Simulation summary

Within DFT (r2SCAN), PRh2Si (space group P2_1/m) is found to have a unit cell volume of 111.0 Å³, a number of formula units Z of 2 and a volume per atom of 13.87 Å³. CaSbSi2 (space group P2_1) was studied in DFT (r2SCAN), where its unit cell volume (16 atoms) equals 412.0 Å³ and its volume per atom equals 25.75 Å³. Within DFT (PBEsol), Cu12S13Sb4 tetrahedrite is found to have a unit cell volume of 1057 Å³, a number of atoms in the cell of 58 and a volume per atom of 18.22 Å³. Within revPBE+D3(BJ), rock-salt InAs (space group Fm-3m) is found to have a unit cell volume of 178.1 Å³, a number of formula units Z of 4 and a volume per atom of 22.26 Å³. AtIn (space group Fm-3m) was studied in LAK, where its unit cell volume (8 atoms) equals 391.3 Å³. O6Ru2Si (space group P-31m) was studied in DFT (LDA) (remark: doubtful), where its unit cell volume (9 atoms) equals 80.15 Å³ and its volume per atom equals 8.905 Å³. Mg2O3Zn (space group Immm) was studied in DFT (r2SCAN), where its unit cell volume (12 atoms) equals 126.1 Å³. Within DFT (r2SCAN), Ca3Cu4Ni4 (space group I-43m) is found to have a unit cell volume (22 atoms) of 373.1 Å³. Within bond-order (force field), wurtzite zinc telluride is found to have a unit cell volume of 109.6 Å³ and a number of atoms in the cell of 4. Within DFT (r2SCAN), HfIr2Zr (space group Cmcm) is found to have a unit cell volume of 288.8 Å³ and a number of formula units Z of 4. Within hybrid DFT (HSE06), Bi2InO7Ta (space group Imma) is found to have a unit cell volume of 602.8 Å³ and a number of atoms in the cell of 44. Within optB88-vdW, C4TaW2Zr (space group C2/m) is found to have a unit cell volume (16 atoms) of 181.2 Å³. Within PET-OMat-S (machine-learned potential), CoTa (space group Pm-3m) (remark: not the ground state) is found to have a unit cell volume (Z = 1) of 29.11 Å³. Within DFT (PBE), C2MoTa (space group P4/mmm) is found to have a unit cell volume (4 atoms) of 42.94 Å³. Hf3InTi2 (space group Cmmm) was studied in MACE-MPA-0 (machine-learned potential), where its unit cell volume equals 245.3 Å³, its number of formula units Z equals 2 and its volume per atom equals 20.44 Å³. Within DFT (r2SCAN), K2LiTa6O12(PO4)3 (space group P1) is found to have a unit cell volume of 528.5 Å³ and a number of atoms in the cell of 36.